[r2SCAN with HSE06 band edges] tetragonal ZnBeGe2N4 in I-4, substitutional aluminum impurity at the beryllium site, chemical potentials set by the host's decomposition products: formation energy with Fermi level in mid gap = 0.13 eV
[PET-OMat-S (machine-learned potential)] monoclinic Fe3Ru2Pt4Ni3 in P2/m (remark: not the ground state): formation energy = -0.1 eV/atom
[HSE06 + spin-orbit coupling] orthorhombic BaMg2O3 in Immm, electron carriers: Seebeck coefficient at 900 K (doping 1e+18 per cm³) = -587 μV/K, Seebeck coefficient at 900 K (doping 1e+19 per cm³) = -391 μV/K, Seebeck coefficient at 900 K (doping 1e+20 per cm³) = -208 μV/K, Seebeck coefficient at 900 K (doping 1e+21 per cm³) = -76 μV/K
[r2SCAN+rVV10 with HSE06 band edges] cubic TaC(100)/tetragonal La2O2Te(101) Schottky contact (remark: this method failed a lab check: a barrier's change between two metals on one substrate): electron barrier = 1.80 eV, hole barrier = 0.82 eV
[r2SCAN with HSE06 band edges] Ruddlesden-Popper Ba2ZrO4 in I4/mmm, Ni on Zr's site (remark: further charges may be stable): emission width at 300 K (electron capture at charge -1) = 0.64 eV
[DFT-r2SCAN] rhombohedral MgAu4Zn2Sn in R-3m: states at the Fermi level = 0.30 per eV per atom
[DFT-r2SCAN] Co2VSi in P4/mmm: plasma frequency = 3.98 eV, rms Fermi velocity = 3.80 ×10⁵ m/s, resistivity times mean free path = 13.2 ×10⁻¹⁶ Ω m², lowest plasma frequency = 3.59 eV, highest plasma frequency = 4.17 eV, resistivity times mean free path along best axis = 12.2 ×10⁻¹⁶ Ω m²
[r2SCAN+rVV10] CsGdBeS3 in Cmcm: electron effective mass = 0.86 m_e